Computed values

When YPtSb in F-43m is calculated with GGA-PBE, the unit cell volume (Z = 4) is 289.6 Å³.
When Y₄Zr₂In₃N₃ (yttrium zirconium indium nitride) in C2/c is calculated with r²SCAN, the unit cell volume (Z = 4) is 950.9 Å³.
We ran r2SCAN+rVV10 on BiMnSe2Br in R3m and found that its unit cell volume (hexagonal axes) is 399.9 Å³ and its number of formula units Z is 3.
We ran r²SCAN on Mg₃BN₃ in P4/mmm and found that its unit cell volume (Z = 1) is 74.30 Å³ and its volume per atom is 10.61 Å³.
When Mo₄AgGeC₂ in P6̄m2 is calculated with HSE12s, the unit cell volume is 107.4 Å³ and the number of formula units Z is 1.
We ran r²SCAN on Ca₃TaO₆ (calcium tantalum oxide) in C2/m and found that its unit cell volume is 273.0 Å³, its number of atoms in the cell is 20 and its volume per atom is 13.65 Å³.
We ran SevenNet-0 (machine-learned potential) on Pb4SeTe3 in Cmmm and found that its unit cell volume is 545.6 Å³ and its number of formula units Z is 2.
When TaBeB in P63/mmc is calculated with r²SCAN, the unit cell volume (Z = 2) is 59.22 Å³.